PBEsol gives Mn3Au5 (#123) a volume per atom of 15.9 Å³ per atom.
r2SCAN gives LaNb2O6 (#12) an interband part of Im ε(ω) at a photon energy of 3 eV of 0.06 and an interband part of Im ε(ω) at a photon energy of 5 eV of 5.2.
r2SCAN predicts that ScMnPdPt (#47) has an avg. Bader charge (Sc) of 1.66 e, an avg. Bader charge (Mn) of 0.77 e, an avg. Bader charge (Pd) of -0.95 e and an avg. Bader charge (Pt) of -1.48 e.
r2SCAN gives a (001)-oriented surface of WNi4P16 (#15) (P-terminated, with P and NiP beneath) a mean in-plane tensile surface stress of 1.7 N/m.
TASK predicts that B2 RhAl (Pm-3m) (+2% biaxial strain in the (110) plane, other dimensions held) has an average DOS within approximately ±0.2 eV of the Fermi level of 0.294 states/eV per atom and an average vF of 5.741 10⁵ m/s.
r2SCAN gives CdSeO3 (#62) a specific heat at constant volume at 298 K of 0.411 J/(g K).
TASK predicts that GaAl2P2Sb (#119) has a theoretical Eg of 1.74 eV.
r2SCAN gives Li2ZrTeO6 (#146) a formation energy from the elements of -2.30 eV per atom.
r2SCAN predicts that ScZrAu (#62) has a DOS at the Fermi level of 0.37 per eV per atom.
perturbation theory (r2SCAN) gives KCu2VTe4 (#40) (temperature: 600, bands: hse06, carriers: holes, doping: 19) an ion-clamped dielectric constant passed to AMSET of 9.3.
r2SCAN predicts that Ag3Au4Zn4 (#2) has a bare plasma frequency ωpl of 6.76 eV, a vF,rms of 10.7 ×10⁵ m/s, a resistivity–mean free path product (ρλ) of 12.0 ×10⁻¹⁶ Ω m², an ωp,min of 6.22 eV, a max. plasma freq. of 7.42 eV and a ρ × λ (best axis) of 10.1 ×10⁻¹⁶ Ω m².
r2SCAN+SOC predicts that a (10-10)-oriented surface of AuCu5 (#189) (d_slab = 7.8 Å) (remark: doubtful: it includes the strain energy of another functional's geometry) has a surface formation energy of 1.63 J/m^2.